First-principles data

DFT-r2SCAN gives K$_{6}$MgO$_{4}$ (21$\bar{3}$0) in P6$_{3}$mc (outermost layer K, subsurface K (out of KMgO), K, half a layer of O, half a layer of O, 2 K, half a layer of O, MgO (out of KMgO) and K) (remark: The ionisation energy lies outside the usual range, so it may be wrong) an empty surface states below conduction bottom of 1.28 eV and a tensile surface stress averaged over directions of 0.2 N/m.